Calculated properties

Within r2SCAN+rVV10, yttrium niobium sulfide (Y3Nb5S13) (C2/m) (without spin polarization) is found to have a D_calc of 4.72 g/cm³, a cohesive energy of 5.86 eV atom⁻¹ and a D(EF) of 0.305 per eV per atom.
Within r2SCAN meta-GGA, the La-Ru-Pt-Ga compound La2RuPt3Ga4 (P-4m2) is found to have a Vzz(La) of 1.91 ×10²¹ V/m², a La NQCC (absolute value) of 9.50 MHz, a highest La NQR frequency of 2.03 MHz, a Vzz(Ru) of 6.68 ×10²¹ V/m² and a ηQ(Ru) of 0.00.
cesium scandium aluminum telluride (Cs2ScAlTe4) (C2) was studied in GAM (remark: doubtful: it includes the strain energy of another functional's geometry), where its excess enthalpy over a mechanical mixture of C2/c CsAlTe2 and C2/c CsScTe2 equals -17.79 meV atom⁻¹.
The O 1s XPS peak of gamma-manganese dioxide (C2/m) was studied in r2SCAN+U, where its core-level binding energy referenced to the VBM equals 528.47 eV.
An In-site vacancy (VIn) in indium(III) bromide (InBr3) (R-3) was studied in r2SCAN+rVV10 with HSE06 band edges, where its unpaired-electron count n_unp at a net charge of +3 equals 0.00, its unpaired-electron count n_unp at a net charge of +1 equals 0.00, its unpaired-electron count n_unp at a net charge of 0 equals 1, its unpaired-electron count n_unp at a net charge of -2 equals 1 and its unpaired-electron count n_unp at a net charge of -3 equals 0.00.
Within r2SCAN meta-GGA, the Mg-In-Ga compound Mg2In3Ga (Pmm2) is found to have a bare Drude plasma energy of 8.31 eV, a minimum unscreened plasma energy over polarizations of 7.49 eV, a lowest plasmon energy ħω_pl of 11.61 eV, a plasmonic FOM (−Re ε/Im ε) at 633 nm of 1.9, a solar absorptance of an opaque sample of 13 % and a daylight transmission at 10 nm thickness of 19 %.
Ta3CSb (Cmcm) was studied in r2SCAN meta-GGA, where its tantalum 5d occupation number per atom equals 4.1, its tantalum 5d band centre (filled states only, Fermi level at zero) equals -3.23 eV, its carbon 2p occupation number per atom equals 3.3, its carbon 2p band centre (filled states only, Fermi level at zero) equals -5.12 eV, its antimony 5s occupation number per atom equals 1.5 and its antimony 5s band centre (filled states only, Fermi level at zero) equals -11.13 eV.
Within DFT (PBEsol), In5Sb3S (P63/mcm) is found to have a volume per atom of 25.6 Å³/atom.
CrB-type nickel monoboride was studied in RPA on RPBE's orbitals, for r2SCAN's lowest face, where its RPA surface energy equals 1.82 J m-2.
Within PET-MAD-S 1.6+D3(BJ) (machine-learned potential), an ultrathin sheet of cadmium(II) chloride (CdCl2) (R-3m) (3-layer-thick film) is found to have an energy of cleavage of 0.24 J m-2.
potassium copper chromium chloride (KCuCrCl6) (C2) was studied in r2SCAN+U+rVV10, where its magnetic moment per atom equals 0.00 Bohr magnetons per atom.
Within r2SCAN meta-GGA, a neutral Ir-on-Zn antisite (next to 10 Zn) in LaIrZn11 (P-1) (26-atom cell) is found to have a mean radial shift ⟨Δr⟩ of the defect's first neighbours (negative if inward) of -0.017 Å and a maximum host-atom displacement of 0.067 Å.
Within r2SCAN meta-GGA, Y4Rh7Sn6 (Im-3m) is found to have an intraband plasma frequency Ωp of 2.9 eV, a square root of the mean-square Fermi velocity of 0.34 ×10⁶ m/s, a logarithmic average phonon frequency ω_log of 14 meV, a root-mean-square phonon energy ħω_2 weighted by electron–phonon coupling of 16 meV, a product λ⟨ω²⟩ of electron-phonon coupling strength and mean-square phonon energy of 86 meV² and an energy below which phonons contribute 50% of the EPC constant λ of 14 meV.
Within r2SCAN+rVV10 shifted to the HSE06 gap, sulphur (S) (Fddd) is found to have a calculated absorption onset relative to the band gap of 0.47 eV, a direct optical absorption onset E_onset at 10 μm⁻¹ of 3.19 eV, an α_direct at λ = 589 nm of 0.00 per μm and a photovoltaic efficiency limit of a 0.5 μm film from direct optical transitions of 5.5 %.
Within HSEsol+SOC, the Pt-Ag-Cu compound PtAgCu (P3m1) is found to have a volume per atom of 14.3 Å³/atom.
Within r2SCAN meta-GGA, ScAgSeS (R3m) is found to have a highest lattice vibrational frequency of 370 cm^-1, a frequency of the uppermost LO branch as q → 0 of 370 cm^-1, a ⟨ωph⟩ of 161 cm^-1, a Debye temperature ΘD based on the mean phonon frequency ⟨ω⟩ of 310 K, a widest phononic band gap of 16 cm^-1 and a vibrational energy at 0 K of 30.0 meV atom⁻¹.
the Fe-Al compound FeAl2 (Pnma) was studied in r2SCAN meta-GGA, where its bulk modulus equals 114 GPa.
the Ba-Pt-Au compound Ba6PtAu2 (P21/c) was studied in r2SCAN meta-GGA, where its Ba–Pt nearest-neighbor distance equals 3.06 Å and its Ba–Au nearest-neighbor distance equals 3.32 Å.
Within r2SCAN meta-GGA, the Ta-Mo compound Ta6Mo (R-3m) is found to have an avg. Bader charge (Ta) of 0.11 e and an avg. Bader charge (Mo) of -0.63 e.
anhydrous ammonia (NH3) (P213) was studied in r2SCAN+rVV10, where its E_form equals -0.36 eV atom⁻¹.
ScZrTe3 (C2/m) was studied in r2SCAN+rVV10, where its scandium 3d occupation number per atom equals 1.8, its scandium 3d band centre (filled states only, Fermi level at zero) equals -2.97 eV, its zirconium 4d occupation number per atom equals 3.0, its zirconium 4d band centre (filled states only, Fermi level at zero) equals -3.13 eV, its tellurium 5s occupation number per atom equals 1.7 and its tellurium 5s band centre (filled states only, Fermi level at zero) equals -11.84 eV.
WMo3Se8 (P-6m2) (at 600 K) was studied in r2SCAN+rVV10, where its cubic anharmonic force as a percentage of the harmonic force at classical thermal displacements equals 18, its percentage of the inverse lifetime of heat-carrying phonons due to four-phonon collisions equals 3 and its wave-like tunneling share of κL in percent equals 0.00.
the Y-Ti-Pd compound YTi2Pd9 (P4/mmm) was studied in DFT (PBEsol), where its N(E) within ~0.4 eV of EF equals 0.343 states/eV per atom.
The (0001) surface of vanadium gallium carbide (V3GaC2) (P63/mmc) (top layer V, then C) was studied in r2SCAN meta-GGA, where its work function equals 4.61 eV.